DFT results

1. Mg₁₄NiMnO₁₆ [P4/mmm]: r²SCAN+U vibrational free energy at 50 K 72 meV atom⁻¹, vibrational free energy at 100 K 71 meV atom⁻¹, vibrational free energy at 200 K 67 meV atom⁻¹, vibrational free energy at 298 K 55 meV atom⁻¹, vibrational free energy at 600 K -15 meV atom⁻¹, vibrational free energy at 1000 K -163 meV atom⁻¹
2. Er₃Al₅O₁₂ garnet: DFT-r2SCAN vibrational free energy at 50 K 80 meV atom⁻¹, vibrational free energy at 100 K 79 meV atom⁻¹, vibrational free energy at 200 K 73 meV atom⁻¹, vibrational free energy at 298 K 61 meV atom⁻¹, vibrational free energy at 600 K -11 meV atom⁻¹, vibrational free energy at 1000 K -159 meV atom⁻¹
3. Sr₂ZnN₂ [I4/mmm]: DFT-r2SCAN vibrational free energy at 50 K 46 meV atom⁻¹, vibrational free energy at 100 K 43 meV atom⁻¹, vibrational free energy at 200 K 27 meV atom⁻¹, vibrational free energy at 298 K 3 meV atom⁻¹, vibrational free energy at 600 K -113 meV atom⁻¹, vibrational free energy at 1000 K -325 meV atom⁻¹
4. Sr₇CaPt₂O₁₂ [R32]: DFT-r2SCAN vibrational free energy at 50 K 53 meV atom⁻¹, vibrational free energy at 100 K 51 meV atom⁻¹, vibrational free energy at 200 K 39 meV atom⁻¹, vibrational free energy at 298 K 19 meV atom⁻¹, vibrational free energy at 600 K -81 meV atom⁻¹, vibrational free energy at 1000 K -271 meV atom⁻¹
5. HfFeRuGe [F-43m]: DFT-r2SCAN vibrational free energy at 50 K 35 meV atom⁻¹, vibrational free energy at 100 K 32 meV atom⁻¹, vibrational free energy at 200 K 17 meV atom⁻¹, vibrational free energy at 298 K -8 meV atom⁻¹, vibrational free energy at 600 K -130 meV atom⁻¹, vibrational free energy at 1000 K -349 meV atom⁻¹
6. Sr2GaSiP [P21/m]: r²SCAN+rVV10 vibrational free energy at 50 K 30 meV atom⁻¹, vibrational free energy at 100 K 26 meV atom⁻¹, vibrational free energy at 200 K 5 meV atom⁻¹, vibrational free energy at 298 K -26 meV atom⁻¹, vibrational free energy at 600 K -165 meV atom⁻¹, vibrational free energy at 1000 K -408 meV atom⁻¹
7. K₂PtCl₄ (potassium tetrachloroplatinate) [P4/mmm]: r²SCAN+rVV10 vibrational free energy at 50 K 28 meV atom⁻¹, vibrational free energy at 100 K 22 meV atom⁻¹, vibrational free energy at 200 K -1 meV atom⁻¹, vibrational free energy at 298 K -35 meV atom⁻¹, vibrational free energy at 600 K -182 meV atom⁻¹, vibrational free energy at 1000 K -437 meV atom⁻¹
8. YBiV₂O₈ [I-4m2]: DFT-r2SCAN vibrational free energy at 50 K 68 meV atom⁻¹, vibrational free energy at 100 K 66 meV atom⁻¹, vibrational free energy at 200 K 55 meV atom⁻¹, vibrational free energy at 298 K 36 meV atom⁻¹, vibrational free energy at 600 K -56 meV atom⁻¹, vibrational free energy at 1000 K -234 meV atom⁻¹
9. SrLaMo2O8 [I-4]: r²SCAN+U vibrational free energy at 50 K 64 meV atom⁻¹, vibrational free energy at 100 K 61 meV atom⁻¹, vibrational free energy at 200 K 50 meV atom⁻¹, vibrational free energy at 298 K 30 meV atom⁻¹, vibrational free energy at 600 K -66 meV atom⁻¹, vibrational free energy at 1000 K -250 meV atom⁻¹
10. Cs3Mo2O6F3 [P63/mmc]: DFT-r2SCAN vibrational free energy at 50 K 55 meV atom⁻¹, vibrational free energy at 100 K 50 meV atom⁻¹, vibrational free energy at 200 K 32 meV atom⁻¹, vibrational free energy at 298 K 5 meV atom⁻¹, vibrational free energy at 600 K -115 meV atom⁻¹, vibrational free energy at 1000 K -330 meV atom⁻¹
11. Sr2SnO4 [P42/ncm]: DFT-r2SCAN vibrational free energy at 50 K 53 meV atom⁻¹, vibrational free energy at 100 K 51 meV atom⁻¹, vibrational free energy at 200 K 38 meV atom⁻¹, vibrational free energy at 298 K 17 meV atom⁻¹, vibrational free energy at 600 K -87 meV atom⁻¹, vibrational free energy at 1000 K -282 meV atom⁻¹
12. CdBeO₂ [I-42d]: DFT-r2SCAN vibrational free energy at 50 K 78 meV atom⁻¹, vibrational free energy at 100 K 76 meV atom⁻¹, vibrational free energy at 200 K 68 meV atom⁻¹, vibrational free energy at 298 K 53 meV atom⁻¹, vibrational free energy at 600 K -27 meV atom⁻¹, vibrational free energy at 1000 K -185 meV atom⁻¹
13. Sc2V3O8 [P-1]: r²SCAN+U vibrational free energy at 50 K 72 meV atom⁻¹, vibrational free energy at 100 K 71 meV atom⁻¹, vibrational free energy at 200 K 65 meV atom⁻¹, vibrational free energy at 298 K 52 meV atom⁻¹, vibrational free energy at 600 K -22 meV atom⁻¹, vibrational free energy at 1000 K -175 meV atom⁻¹
14. Li3AsO4 [Pmn21]: DFT-r2SCAN vibrational free energy at 50 K 81 meV atom⁻¹, vibrational free energy at 100 K 80 meV atom⁻¹, vibrational free energy at 200 K 74 meV atom⁻¹, vibrational free energy at 298 K 62 meV atom⁻¹, vibrational free energy at 600 K -7 meV atom⁻¹, vibrational free energy at 1000 K -154 meV atom⁻¹
15. CsLiHgS2 [Cmme]: r²SCAN+rVV10 vibrational free energy at 50 K 30 meV atom⁻¹, vibrational free energy at 100 K 23 meV atom⁻¹, vibrational free energy at 200 K -2 meV atom⁻¹, vibrational free energy at 298 K -38 meV atom⁻¹, vibrational free energy at 600 K -190 meV atom⁻¹, vibrational free energy at 1000 K -450 meV atom⁻¹
16. AuCrTe₄ [P2/m]: r²SCAN+rVV10 vibrational free energy at 50 K 21 meV atom⁻¹, vibrational free energy at 100 K 15 meV atom⁻¹, vibrational free energy at 200 K -12 meV atom⁻¹, vibrational free energy at 298 K -50 meV atom⁻¹, vibrational free energy at 600 K -211 meV atom⁻¹, vibrational free energy at 1000 K -485 meV atom⁻¹
17. KTbGeS₄ [P2₁]: r²SCAN+rVV10 vibrational free energy at 50 K 36 meV atom⁻¹, vibrational free energy at 100 K 32 meV atom⁻¹, vibrational free energy at 200 K 13 meV atom⁻¹, vibrational free energy at 298 K -16 meV atom⁻¹, vibrational free energy at 600 K -146 meV atom⁻¹, vibrational free energy at 1000 K -378 meV atom⁻¹
18. KZnSb [P6₃/mmc]: r²SCAN+rVV10 vibrational free energy at 50 K 21 meV atom⁻¹, vibrational free energy at 100 K 14 meV atom⁻¹, vibrational free energy at 200 K -13 meV atom⁻¹, vibrational free energy at 298 K -52 meV atom⁻¹, vibrational free energy at 600 K -215 meV atom⁻¹, vibrational free energy at 1000 K -490 meV atom⁻¹
19. Cs2K2TeO5 [P42/mnm]: DFT-r2SCAN vibrational free energy at 50 K 46 meV atom⁻¹, vibrational free energy at 100 K 42 meV atom⁻¹, vibrational free energy at 200 K 23 meV atom⁻¹, vibrational free energy at 298 K -5 meV atom⁻¹, vibrational free energy at 600 K -130 meV atom⁻¹, vibrational free energy at 1000 K -352 meV atom⁻¹
20. In₇AlSb₈ [F-43m]: r²SCAN+rVV10 vibrational free energy at 50 K 22 meV atom⁻¹, vibrational free energy at 100 K 15 meV atom⁻¹, vibrational free energy at 200 K -12 meV atom⁻¹, vibrational free energy at 298 K -50 meV atom⁻¹, vibrational free energy at 600 K -212 meV atom⁻¹, vibrational free energy at 1000 K -487 meV atom⁻¹
21. Ge [P43212]: DFT-r2SCAN vibrational free energy at 50 K 32 meV atom⁻¹, vibrational free energy at 100 K 28 meV atom⁻¹, vibrational free energy at 200 K 10 meV atom⁻¹, vibrational free energy at 298 K -19 meV atom⁻¹, vibrational free energy at 600 K -152 meV atom⁻¹, vibrational free energy at 1000 K -386 meV atom⁻¹
22. C15 HfCo2 [Fd-3m]: DFT-r2SCAN vibrational free energy at 50 K 33 meV atom⁻¹, vibrational free energy at 100 K 30 meV atom⁻¹, vibrational free energy at 200 K 12 meV atom⁻¹, vibrational free energy at 298 K -16 meV atom⁻¹, vibrational free energy at 600 K -145 meV atom⁻¹, vibrational free energy at 1000 K -375 meV atom⁻¹
23. CuIrF6 [P-1]: DFT-r2SCAN vibrational free energy at 50 K 55 meV atom⁻¹, vibrational free energy at 100 K 52 meV atom⁻¹, vibrational free energy at 200 K 40 meV atom⁻¹, vibrational free energy at 298 K 20 meV atom⁻¹, vibrational free energy at 600 K -81 meV atom⁻¹, vibrational free energy at 1000 K -272 meV atom⁻¹
24. Cs3Sb2I9 [P63/mmc]: r²SCAN+rVV10 vibrational free energy at 50 K 8 meV atom⁻¹, vibrational free energy at 100 K -6 meV atom⁻¹, vibrational free energy at 200 K -49 meV atom⁻¹, vibrational free energy at 298 K -105 meV atom⁻¹, vibrational free energy at 600 K -321 meV atom⁻¹, vibrational free energy at 1000 K -667 meV atom⁻¹
25. TiSnGeO₆ [P-31c]: DFT-r2SCAN vibrational free energy at 50 K 76 meV atom⁻¹, vibrational free energy at 100 K 75 meV atom⁻¹, vibrational free energy at 200 K 69 meV atom⁻¹, vibrational free energy at 298 K 57 meV atom⁻¹, vibrational free energy at 600 K -16 meV atom⁻¹, vibrational free energy at 1000 K -166 meV atom⁻¹
26. Ca₃Ga₃SbSi₂O₁₄ [P321]: DFT-r2SCAN vibrational free energy at 50 K 76 meV atom⁻¹, vibrational free energy at 100 K 75 meV atom⁻¹, vibrational free energy at 200 K 66 meV atom⁻¹, vibrational free energy at 298 K 50 meV atom⁻¹, vibrational free energy at 600 K -33 meV atom⁻¹, vibrational free energy at 1000 K -196 meV atom⁻¹
27. AcOCl (actinium oxychloride) [P4/nmm]: DFT-r2SCAN vibrational free energy at 50 K 38 meV atom⁻¹, vibrational free energy at 100 K 34 meV atom⁻¹, vibrational free energy at 200 K 16 meV atom⁻¹, vibrational free energy at 298 K -12 meV atom⁻¹, vibrational free energy at 600 K -138 meV atom⁻¹, vibrational free energy at 1000 K -365 meV atom⁻¹
28. In₂GeTe [I-42d]: r²SCAN+rVV10 vibrational free energy at 50 K 21 meV atom⁻¹, vibrational free energy at 100 K 14 meV atom⁻¹, vibrational free energy at 200 K -14 meV atom⁻¹, vibrational free energy at 298 K -53 meV atom⁻¹, vibrational free energy at 600 K -218 meV atom⁻¹, vibrational free energy at 1000 K -497 meV atom⁻¹
29. SrAg2Se2 [P-3m1]: r²SCAN+rVV10 vibrational free energy at 50 K 18 meV atom⁻¹, vibrational free energy at 100 K 10 meV atom⁻¹, vibrational free energy at 200 K -20 meV atom⁻¹, vibrational free energy at 298 K -62 meV atom⁻¹, vibrational free energy at 600 K -236 meV atom⁻¹, vibrational free energy at 1000 K -525 meV atom⁻¹
30. Sr₃Ga₂Sb₄ [C2/c]: r²SCAN+rVV10 vibrational free energy at 50 K 19 meV atom⁻¹, vibrational free energy at 100 K 13 meV atom⁻¹, vibrational free energy at 200 K -16 meV atom⁻¹, vibrational free energy at 298 K -55 meV atom⁻¹, vibrational free energy at 600 K -221 meV atom⁻¹, vibrational free energy at 1000 K -502 meV atom⁻¹
31. TiVO₃ [R-3]: r²SCAN+U vibrational free energy at 50 K 70 meV atom⁻¹, vibrational free energy at 100 K 70 meV atom⁻¹, vibrational free energy at 200 K 63 meV atom⁻¹, vibrational free energy at 298 K 50 meV atom⁻¹, vibrational free energy at 600 K -25 meV atom⁻¹, vibrational free energy at 1000 K -180 meV atom⁻¹
32. InGa₄Sb₅ [R3m]: r²SCAN+rVV10 vibrational free energy at 50 K 25 meV atom⁻¹, vibrational free energy at 100 K 19 meV atom⁻¹, vibrational free energy at 298 K -42 meV atom⁻¹, vibrational free energy at 600 K -195 meV atom⁻¹, vibrational free energy at 1000 K -458 meV atom⁻¹